First-principles data

compound & space group & functional & remark & result \\
\hline
Cs2Na2HfSe4 & C222 & r2SCAN meta-GGA & - & unit-cell volume 671.3 Å³; number of formula units Z 2 \\
ordered GeS0.75Se0.25 & R-3m & PET-MAD-S 1.6 (machine-learned potential) & - & cell volume (hexagonal axes, 24 atoms) 492.5 Å³ \\
δ-Pd2Al3 & P-3m1 & PET-OMAD-S (machine-learned potential) & - & unit cell volume (Z = 1) 78.85 Å³ \\
Cr2VO6 & P21 & r²SCAN+U+rVV10 & - & unit-cell volume (18 atoms) 173.2 Å³ \\
TaMnSe5 & P21/m & r²SCAN+rVV10 & not the ground state & unit cell volume (Z = 2) 307.2 Å³; volume per atom 21.95 Å³ \\
SrBi2O6 & P-31m & r2SCAN meta-GGA & - & unit cell volume (9 atoms) 144.3 Å³; volume per atom 16.03 Å³ \\
Sn2SSeTe2 & P3m1 & rev-vdW-DF2 & - & cell volume 167.4 Å³; number of atoms in the cell 6 \\
CaZn2In & P4/mmm & DFT (PBEsol) & - & volume of the unit cell 83.24 Å³; number of formula units Z 1 \\
PdAuAgIn & P42/mmc & optB88-vdW & - & volume of the conventional unit cell (Z = 2) 145.8 Å³ \\
InGa3PAs3 & Pmm2 & r2SCAN meta-GGA & - & unit cell volume (8 atoms) 187.4 Å³; volume per atom 23.43 Å³ \\
InGaC3N6 & R3c & MACE-MPA-0 (machine-learned potential) & - & volume of the unit cell (hexagonal axes) 864.3 Å³; number of formula units Z 6 \\
MnFeIr2 & I-4m2 & r2SCAN meta-GGA & - & volume of the unit cell (Z = 2) 108.2 Å³ \\
ordered Ga0.2Al0.8P & R3m & PET-OMat-S+D3(BJ) (machine-learned potential) & - & unit-cell volume (hexagonal axes) 607.3 Å³; number of atoms in the cell 30; volume per atom 20.24 Å³ \\
baddeleyite TiO2 & - & PET-OMat-S (machine-learned potential) & - & volume of the conventional unit cell 119.7 Å³; number of formula units Z 4 \\
SrZn2GeSi & I4mm & r2SCAN meta-GGA & - & unit cell volume (Z = 2) 196.1 Å³ \\
Ba4TeS3 & Cmmm & r²SCAN+rVV10 & - & volume of the conventional unit cell 563.0 Å³; number of formula units Z 2 \\
BaCa & P4/mmm & r2SCAN meta-GGA & - & cell volume 108.5 Å³; number of formula units Z 1 \\
Rb2P3N3 & Fmmm & r²SCAN+D3(BJ) & - & cell volume V 778.4 Å³; number of atoms in the cell 32 \\
Pb3Ge2Si & P3m1 & r2SCAN meta-GGA & - & cell volume 187.6 Å³; number of formula units Z 1 \\
NbSi & Pnma & DFT (PBEsol) & - & cell volume 121.2 Å³; number of atoms in the cell 8 \\
ordered Sn0.5Ge0.5 & Imm2 & r2SCAN meta-GGA & - & cell volume (16 atoms) 460.7 Å³ \\
CdCl & C2/m & r²SCAN+rVV10 & - & unit cell volume 203.8 Å³; number of atoms in the cell 8; volume per atom 25.48 Å³ \\
Ba2SnTiO6 & Amm2 & r2SCAN meta-GGA & - & conventional cell volume 274.5 Å³; number of formula units Z 2; volume per atom 13.73 Å³ \\
SrCaGaTaO6 & I-4 & SevenNet-0 (machine-learned potential) & - & unit-cell volume (20 atoms) 245.5 Å³ \\
NiCu2Zn & P4/mmm & DFT (PBE) & - & unit cell volume (Z = 1) 47.88 Å³ \\
BaSr2Sn3O9 & P-3m1 & DFT-LDA & - & cell volume (Z = 1) 199.1 Å³; volume per atom 13.27 Å³ \\
PbSe & Cmcm & rev-vdW-DF2 & - & cell volume (8 atoms) 229.6 Å³ \\
Ba6MgIn3 & P21/m & r2SCAN meta-GGA & - & unit-cell volume 843.8 Å³; number of formula units Z 2 \\
YBiTeSe & R3m & DFT (PBE) & - & conventional cell volume (hexagonal axes, Z = 3) 374.3 Å³; volume per atom 31.19 Å³ \\
Ag2Ni & P-3m1 & r²SCAN+rVV10 & - & unit cell volume (3 atoms) 44.16 Å³ \\
Ni2Cu4Al9 & P-3m1 & MS-PBEl & - & unit cell volume (15 atoms) 214.7 Å³ \\
Ni2CuSn & P4/mmm & MACE-MPA-0 (machine-learned potential) & - & cell volume 53.34 Å³; number of formula units Z 1 \\